Computed values

We ran HSE06 on α-LiIO3 (temperature: 300) and found that its lattice part of the thermal conductivity parallel to c at 300 K (Boltzmann transport theory, HSE06 hybrid DFT) is 1.81 W/m·K. Experiment gives it a thermal conductivity of 0.65 W/(m K) (along c, 300 K).

When monoclinic Cu2 Hg1 S3 Se1 Si1 [#8] (temperature: 300) is calculated with HSE06, the lattice part of the thermal conductivity parallel to c at 300 K (Boltzmann transport theory, HSE06 hybrid DFT) is 1.38 W/m·K.